Calculated properties

crystal	symmetry	functional	result
Cs2MgCrBr6	C2/m	r2SCAN+U+rVV10	average net Bader charge per Cs atom 0.86 e; average net Bader charge per Mg atom 1.71 e; average net Bader charge per Cr atom 1.28 e; average net Bader charge per Br atom -0.79 e
Li4Cu2GaGe	P-4m2	r²SCAN	average net Bader charge per Li atom 0.84 e; average net Bader charge per Cu atom -0.72 e; average net Bader charge per Ga atom -0.78 e; average net Bader charge per Ge atom -1.14 e
orthorhombic ordered Ga<sub>0.75</sub>Al<sub>0.25</sub>	Cmmm	r²SCAN	average net Bader charge per Ga atom -0.20 e; average net Bader charge per Al atom 0.61 e
CsTiSbO4	P21/m	r2SCAN+rVV10	average net Bader charge per Cs atom 0.85 e; average net Bader charge per Ti atom 2.23 e; average net Bader charge per Sb atom 1.97 e; average net Bader charge per O atom -1.26 e
tetragonal Ba<sub>4</sub>Zr<sub>3</sub>S<sub>10</sub>	I4/mmm	r2SCAN+rVV10	average net Bader charge per Ba atom 1.55 e; average net Bader charge per Zr atom 2.20 e; average net Bader charge per S atom -1.28 e
hexagonal ZrRhIr	P6<sub>3</sub>/mmc	r²SCAN	average net Bader charge per Zr atom 1.77 e; average net Bader charge per Rh atom -0.81 e; average net Bader charge per Ir atom -0.95 e
hexagonal MgAu<sub>3</sub>	P6<sub>3</sub>/mmc	r²SCAN	average net Bader charge per Mg atom 1.66 e; average net Bader charge per Au atom -0.55 e
monoclinic La<sub>5</sub>Ir<sub>2</sub>O<sub>12</sub>	C2/m	r²SCAN	average net Bader charge per La atom 2.16 e; average net Bader charge per Ir atom 1.87 e; average net Bader charge per O atom -1.21 e
In5Se8	F-43m	r2SCAN+rVV10	average net Bader charge per In atom 1.22 e; average net Bader charge per Se atom -0.76 e
triclinic TcCl<sub>2</sub>F<sub>5</sub>	P-1	r2SCAN+rVV10	average net Bader charge per Tc atom 2.68 e; average net Bader charge per Cl atom 0.07 e; average net Bader charge per F atom -0.56 e
monoclinic Na<sub>3</sub>InPa<sub>2</sub>Te<sub>6</sub>	C2/m	r2SCAN+rVV10	average net Bader charge per Na atom 0.85 e; average net Bader charge per In atom 0.52 e; average net Bader charge per Pa atom 1.88 e; average net Bader charge per Te atom -1.14 e
triclinic Mn(CO<sub>3</sub>)(O<sub>2</sub>)	P1	r2SCAN+U+rVV10	average net Bader charge per Mn atom 1.65 e; average net Bader charge per C atom 2.35 e; average net Bader charge per O atom -0.80 e
triclinic C<sub>12</sub>H<sub>11</sub>Br<sub>2</sub>NO<sub>2</sub>	P-1	r2SCAN+rVV10	average net Bader charge per C atom 0.24 e; average net Bader charge per H atom 0.08 e; average net Bader charge per O atom -1.19 e; average net Bader charge per N atom -1.28 e; average net Bader charge per Br atom -0.07 e
Rb2BaAcF8	I-4m2	r²SCAN	average net Bader charge per Rb atom 0.91 e; average net Bader charge per Ba atom 1.74 e; average net Bader charge per Ac atom 2.48 e; average net Bader charge per F atom -0.76 e
orthorhombic CrF<sub>3</sub> (chromic fluoride)	Pnma	r2SCAN+U	average net Bader charge per Cr atom 2.11 e; average net Bader charge per F atom -0.70 e
hexagonal FeRh<sub>6</sub>Pt	P-6m2	r²SCAN	average net Bader charge per Fe atom 0.81 e; average net Bader charge per Rh atom -0.08 e; average net Bader charge per Pt atom -0.32 e
tetragonal Ni<sub>5</sub>SiS<sub>2</sub>	I4/mmm	r2SCAN+rVV10	average net Bader charge per Ni atom 0.10 e; average net Bader charge per Si atom 0.47 e; average net Bader charge per S atom -0.49 e
Ba2CoSbO6	I4/mmm	r2SCAN+U	average net Bader charge per Ba atom 1.59 e; average net Bader charge per Co atom 1.76 e; average net Bader charge per Sb atom 3.00 e
monoclinic Ag<sub>6</sub>Zn<sub>3</sub>In	P2<sub>1</sub>/m	r²SCAN	average net Bader charge per Ag atom -0.21 e; average net Bader charge per Zn atom 0.31 e; average net Bader charge per In atom 0.34 e
tetragonal NaScVF<sub>6</sub>	P4<sub>2</sub>nm	r2SCAN+U	average net Bader charge per Na atom 0.91 e; average net Bader charge per Sc atom 2.25 e; average net Bader charge per V atom 1.64 e; average net Bader charge per F atom -0.80 e
cubic Sr<sub>19</sub>In<sub>8</sub>N<sub>7</sub>	Fm-3m	r2SCAN+rVV10	average net Bader charge per Sr atom 1.30 e; average net Bader charge per In atom -1.34 e; average net Bader charge per N atom -2.01 e
triclinic C<sub>12</sub>H<sub>11</sub>Br<sub>2</sub>HgN<sub>9</sub>O	P-1	r2SCAN+rVV10	average net Bader charge per Hg atom 0.81 e; average net Bader charge per C atom 0.65 e; average net Bader charge per O atom -1.23 e; average net Bader charge per N atom -0.98 e; average net Bader charge per H atom 0.22 e; average net Bader charge per Br atom -0.45 e
tetragonal Ti<sub>3</sub>Ni<sub>12</sub>Si	P4/mmm	r²SCAN	average net Bader charge per Ti atom 1.46 e; average net Bader charge per Ni atom -0.40 e; average net Bader charge per Si atom 0.39 e
monoclinic Ag<sub>2</sub>Pd<sub>3</sub>O<sub>8</sub>	C2/m	r²SCAN	average net Bader charge per Ag atom 1.02 e; average net Bader charge per Pd atom 1.50 e; average net Bader charge per O atom -0.81 e
tetragonal Ti<sub>2</sub>Sn	I4/mmm	r²SCAN	average net Bader charge per Ti atom 0.63 e; average net Bader charge per Sn atom -1.26 e
tetragonal Y<sub>2</sub>IrCu	P4/mmm	r²SCAN	average net Bader charge per Y atom 1.61 e; average net Bader charge per Ir atom -2.07 e; average net Bader charge per Cu atom -1.15 e
triclinic Cr<sub>2</sub>Ni<sub>5</sub>Ir<sub>2</sub>	P-1	r²SCAN	average net Bader charge per Cr atom 0.88 e; average net Bader charge per Ni atom -0.06 e; average net Bader charge per Ir atom -0.73 e
Sc8SbAs3Te4	R-3m	r²SCAN	average net Bader charge per Sc atom 1.60 e; average net Bader charge per Sb atom -1.70 e; average net Bader charge per As atom -1.90 e; average net Bader charge per Te atom -1.35 e
VCrPd6	P4/mmm	r²SCAN	average net Bader charge per V atom 1.29 e; average net Bader charge per Cr atom 0.99 e; average net Bader charge per Pd atom -0.38 e
orthorhombic Ba<sub>2</sub>GaSnSe<sub>5</sub>	Cmc2<sub>1</sub>	r2SCAN+rVV10	average net Bader charge per Ba atom 1.45 e; average net Bader charge per Ga atom 1.02 e; average net Bader charge per Sn atom 1.12 e; average net Bader charge per Se atom -1.01 e
monoclinic HgPuO<sub>4</sub>	P2<sub>1</sub>/c	r2SCAN+U	average net Bader charge per Hg atom 1.07 e; average net Bader charge per Pu atom 2.72 e; average net Bader charge per O atom -0.95 e
TiTa5Mn4	P4/mmm	r²SCAN	average net Bader charge per Ti atom 0.95 e; average net Bader charge per Ta atom 0.40 e; average net Bader charge per Mn atom -0.74 e